Calculations on Hg$_{2}$Mg$_{2}$S$_{3}$Te (space group P4mm, No. 99) with r2SCAN yield a cell volume V (8 atoms) of 182.1 Å³ and a volume per atom of 22.77 Å³.